Calculated properties

SnCd2Se3S (No. 8) by PET-MAD-S 1.6 (machine-learned potential) -> cell volume (14 atoms) 407.7 Å³, volume per atom 29.12 Å³
Al4Pt9Pd3 (No. 38) by EAM (force field) (remark: doubtful) -> cell volume 478.0 Å³, number of atoms in the cell 32
AlScLa2O6 (No. 148) by SevenNet-0 (machine-learned potential) -> cell volume (hexagonal axes) 369.4 Å³, number of atoms in the cell 30
RhBF6 (No. 2) by r²SCAN -> cell volume 188.0 Å³, number of atoms in the cell 16
Al17Ni9O34 (No. 12) by r²SCAN+U -> cell volume 1182 Å³, number of formula units Z 2
Zn2LuSbO6 (No. 146) by optB88-vdW -> cell volume (hexagonal axes, Z = 3) 363.6 Å³
Co2YP2 (No. 139) by GGA-PBEsol -> cell volume 133.6 Å³, number of atoms in the cell 10
AlNi2W (No. 194) by SevenNet-0 (machine-learned potential) -> cell volume 105.6 Å³, number of atoms in the cell 8
Be3CdTe4 (No. 121) by vdW-DF3-opt2 -> cell volume 401.6 Å³, number of formula units Z 2
Mo2P (No. 225) by r²SCAN -> cell volume (12 atoms) 187.1 Å³
delta-WN (P-6m2) by optB88-vdW -> cell volume 20.76 Å³, number of atoms in the cell 2
Li2GeVO5 (P4/nmm) by r²SCAN+U -> cell volume (Z = 2) 191.0 Å³